hcp Re (P63/mmc): calculated and measured properties

C11. Calculations give 606 GPa with BEEF-vdW, 535 GPa with BLYP, 653 GPa with DFT (r2SCAN), 649 GPa with vdW-DF-cx, 656.5 GPa with DFT-PBEsol, 509 GPa with PET-OMAD-S (machine-learned potential), 648 GPa with PBE+D3, 593 GPa with rVV10, 747 GPa with PBE0, 615 GPa with DFT-PBE, 698 GPa with r2SCANh, 676 GPa with DFT (LDA), 708 GPa with hybrid DFT (HSE06) and 674 GPa with revTPSS. In the lab it is 613 GPa (hcp, single crystal).

Lattice thermal conductivity at 300 K. Calculations give 55 W/(m K) with DFT (r2SCAN). Experiment gives 49 W/(m K) (thermal conductivity, hcp, polycrystal, 300 K) and 47.9 W/(m K) (thermal conductivity, hcp, 300 K).

Heat capacity at 300 K. Calculations give 24.83 J/(K mol Re) with DFT-PBEsol, 24.89 J/(K mol Re) with DFT (r2SCAN) and 24.47 J/(K mol Re) with PET-OMAD-S (machine-learned potential). In the lab it is 6.14 cal/(mol K) (heat capacity, hcp), 24.9 J/(mol K) (heat capacity, 300 K), 25.6 J/(mol K) (heat capacity, 293 K) and 26.1 J/(mol K) (heat capacity, 273 to 373 K, mean over range).

C44. Calculations give 140.9 GPa with PET-OMat-S (machine-learned potential), 161 GPa with HSEsol, 172.4 GPa with DFT-PBEsol, 149 GPa with hybrid DFT (HSE06), 160 GPa with r2SCAN+D4, 177 GPa with revPBE+D3, 157 GPa with r2SCANh, 161 GPa with r2SCAN+rVV10, 157 GPa with DFT (r2SCAN), 179 GPa with revTPSS, 142 GPa with PBE0, 127 GPa with B3LYP, 155 GPa with DFT-PBE and 162 GPa with r2SCAN+D3. Experiment gives 163 GPa (hcp, single crystal), 168.5 GPa (hcp, single crystal, lowest temperature with data) and 162.5 GPa (single crystal, 298 K).